First-principles data

When CdPtBr5 (C2/c) is calculated with r²SCAN+rVV10, the volume is 27.9 Å3/atom. We ran EAM (force field) on Pt4Cu3Al (I4/mmm) (-2% biaxial strain in the (001) plane) (remark: doubtful: it relaxed to a cell whose proportions differ from the given one's by over 8%) and found that its volume is 13.3 Å3/atom. We ran r2SCAN on TiMnFe4 (F-43m) and found that its volume is 12.9 Å3/atom. We ran r2SCAN on Fe2HfAl (Fm-3m) and found that its volume is 14.4 Å3/atom. When CoCu3Sn4 (P-3m1) is calculated with PBEsol, the volume is 17.7 Å3/atom. We ran r2SCAN on HfZrIrPd (F-43m) and found that its volume is 17.9 Å3/atom. When BaSr2CaMg4Co4Cd8 (I4/mmm) is calculated with r2SCAN, the volume is 24.3 Å3/atom. We ran r2SCAN on HfTaCAs (P-3m1) and found that its volume is 14.9 Å3/atom.